{"compound": "PtZnCaGe2", "space_group": "I-4m2", "method": "BLYP", "unit-cell volume [Å³]": 203.4, "number of atoms in the cell": 10}